Calculated properties

Compound  Space group  Theory  Remark  Total spin moment [μB/formula unit]
Au<sub>2</sub>Bi<sub>3</sub>  P6<sub>3</sub>/mmc  r2SCAN+rVV10  -  0.00
MnCo<sub>4</sub>Ga<sub>5</sub>  P4/mmm  PBEsol  other calculations of this phase find no net moment  2.37